Computed values

Li2MgH4 in Pbam by r2SCAN+rVV10 → crystallographic density Dx 1.07 g/cm^3, energy relative to competing phases 21 meV atom⁻¹, E_coh per atom 2.43 eV atom⁻¹
orthorhombic AlFeCrB₂ in Cmcm, double counting: fixed, kelvin: 600 by PBEsol+DMFT at 600 K with a fixed double counting → minimum of the magnetic-ion character at the VBM and at the CBM (DMFT, 0 if gapless or if the gap is set by a wide band) 0.0 %
hexagonal Be in P6₃/mmc, under 1.5 GPa pressure by LDA → calculated band gap 0.0 eV; vs experiment: Be (P63/mmc) at ambient pressure: band gap = 0 eV (a metal, no gap)
orthorhombic OsAlSr₂O₆ in Cmmm by r²SCAN → highest magnetic moment on any atom 1.12 Bohr magnetons, μ_0M_s 0.26 T
zinc-blende ZnSe in F-43m, +1% uniaxial strain along [111] by PBEsol → calculated minimum direct energy gap 1.194 eV; vs experiment: unstrained ZnSe (zincblende, F-43m): band gap = 2.67 eV
synthetic diamond (C) grown at 900 °C and containing beryllium impurities at 10^19 per cm³ by r2SCAN → dopant supersaturation 3.77 eV
monoclinic TaZrS₄ in P2/m, ultrathin sheet, 1-layer by PBE+D3(BJ) → cleavage energy 0.5 J m-2
orthorhombic Ru₂LaSi₂ in Fmmm by PBEsol → lattice constant a 5.938 angstrom, cell length b 5.941 angstrom, unit-cell edge length c 9.835 angstrom, crystallographic density Dx 7.604 g/cm^3, average distance from each atom to its closest neighbor 2.545 angstrom, average nearest-neighbor distance around La (CN = 18) 3.284 angstrom
monoclinic BPN₂F₂ in P2₁ by optB86b-vdW → crystallographic density Dx 2.73 g/cm^3, energy relative to competing phases 40 meV atom⁻¹
tetragonal ThPb₂S₄ in I-42d by HSE06 with spin-orbit coupling → calculated band gap 1.7 eV
monoclinic CoSbOF₅ in P2/c, double counting: following, kelvin: 600 by PBEsol+DMFT at 600 K → minimum of the magnetic-ion character at the VBM and at the CBM (DMFT, 0 if gapless or if the gap is set by a wide band) 3 %, average long-lived magnetic moment of the Co atoms from DMFT 2.9 Bohr magnetons
VO₂(M1), nonmagnetic calculation by r²SCAN → crystallographic density Dx 4.74 g/cm^3, E_coh per atom 6.02 eV atom⁻¹; vs experiment: VO2 (P21/c): cohesive energy = 5.96 eV per atom (heats of formation); VO2 (monoclinic, P21/c): density = 4.65 g/cm³ (X-ray density)
Hf3Si3N8 in C2 by PBE → electron effective mass m* 0.63 m_0
Ti in Fm-3m by PBEsol → elastic-constant Debye temperature TD 364.8 K; vs experiment: Ti (α, A3, P63/mmc): Debye temperature = 415 K
monoclinic BiSnSbTe₄ in P2₁/m, ultrathin sheet, 1-layer by LDA → cleavage energy 0.3 J m-2
monoclinic NbTaPdS₆ in Cm, ultrathin sheet, 1-layer by PBE+D3(BJ) → cleavage energy 0.5 J m-2